## rhombohedral CoSc(BO₃)₂ (R-3)
r²SCAN+rVV10 results
volume of the conventional unit cell (hexagonal axes, Z = 3): 264.6 Å³

## tetragonal TiMnRh₂ (P4/mmm)
r2SCAN results
volume of the unit cell: 57.88 Å³
number of formula units Z: 1

## monoclinic BaMg₂Hg₃O₆ (C2/m)
MACE-MPA-0 (machine-learned potential) results
unit cell volume (24 atoms): 404.9 Å³

## LaCu3O2(CO3) (Pcca)
r²SCAN+rVV10 results
unit cell volume (40 atoms): 532.8 Å³
volume per atom: 13.32 Å³

## tetragonal Ti₄MoBeTe₂ (I4/mcm)
r2SCAN results
unit-cell volume: 536.3 Å³
number of atoms in the cell: 32

## cubic CeB₆ (Pm-3m)
PBEsol results
unit cell volume (7 atoms): 68.43 Å³

## triclinic ThMo₆Se₂S₆ (P-1)
r2SCAN results
conventional cell volume (Z = 1): 284.8 Å³

## rhombohedral LiNbSeO₆ (R3)
PET-OMat-S (machine-learned potential) results
unit-cell volume (hexagonal axes): 293.6 Å³
number of atoms in the cell: 27

## orthorhombic GaTaO₄ (Immm)
SevenNet-0 (machine-learned potential) results
volume of the conventional unit cell (Z = 8): 541.7 Å³

## AgVOF5 (Imm2)
r²SCAN+rVV10 results
cell volume (16 atoms): 216.5 Å³

## ordered Hf₀.₅Zr₀.₅O₂ (P-4m2)
vdW-DF-cx results
volume of the unit cell: 66.13 Å³
number of atoms in the cell: 6
volume per atom: 11.02 Å³

## hexagonal BaF₂ (P-62m)
PBEsol results
unit cell volume (Z = 3): 155.6 Å³
volume per atom: 17.29 Å³

## monoclinic InSe
PBE+D3(BJ) results
conventional cell volume (Z = 4): 207.3 Å³

## CoLa2MnO6 (R-3)
MACE-MPA-0 (machine-learned potential) results
cell volume V (hexagonal axes): 368.1 Å³
number of atoms in the cell: 30

## rhombohedral MgSe (R3m)
PET-OMAD-S (machine-learned potential) results
unit cell volume (hexagonal axes, Z = 9): 470.8 Å³

## rhombohedral BaSrCl₄ (R-3m)
HSE06 results
cell volume (hexagonal axes): 555.3 Å³
number of formula units Z: 3

## tetragonal Ta₂Ti₂WRu₃ (P4mm)
rMS-RPBEl results
unit cell volume: 123.5 Å³
number of formula units Z: 1

## tetragonal Na₂GeI₄ (I4/mmm)
r2SCAN results
volume of the unit cell: 552.0 Å³
number of atoms in the cell: 14
volume per atom: 39.43 Å³

## rhombohedral Pt₃PdFe₃ (R3)
EAM (force field) results
unit cell volume (hexagonal axes): 274.6 Å³
number of atoms in the cell: 21

## tetragonal AsGa₂AlN₄ (P-4m2)
PET-OMat-S (machine-learned potential) results
conventional cell volume: 99.71 Å³
number of atoms in the cell: 8
volume per atom: 12.46 Å³

## Rb3Lu2(AsO4)3 (R-3c)
r2SCAN results
volume of the conventional unit cell (hexagonal axes, Z = 6): 2028 Å³
volume per atom: 16.90 Å³

## BiFeO3 (P63/mmc)
r²SCAN+U results
cell volume V: 136.5 Å³
number of atoms in the cell: 10

## orthorhombic ordered Cs₀.₅Rb₁.₅PtH₂ (Amm2)
HSE06 results
unit cell volume (20 atoms): 494.8 Å³
volume per atom: 24.74 Å³

## YBC (P-6m2)
r2SCAN results
conventional cell volume (3 atoms): 31.93 Å³

## NaCaP3O9 (P-1)
r2SCAN results
conventional cell volume (28 atoms): 348.6 Å³

## Pb3SnS2Te2 (Cm)
r2SCAN results
unit cell volume (16 atoms): 486.8 Å³

## tetragonal LiCuIn₂Te₄ (I-42m)
PET-OMat-S (machine-learned potential) results
cell volume (Z = 2): 518.4 Å³

## spinel Mg₂GeO₄
HSE06 results
unit-cell volume: 559.6 Å³
number of atoms in the cell: 56

## Li2SrNF (Cmcm)
r²SCAN+rVV10 results
cell volume (20 atoms): 293.8 Å³

## tetragonal MnZrSe₃ (I4₁/amd)
r²SCAN+rVV10 results
cell volume V: 1986 Å³
number of formula units Z: 16

## In5P3As2 (I-4m2)
LAK results
unit-cell volume: 559.7 Å³
number of atoms in the cell: 20

## orthorhombic Ba₂Ni₂CuN₂ (Cmce)
r2SCAN results
unit-cell volume: 552.2 Å³
number of formula units Z: 4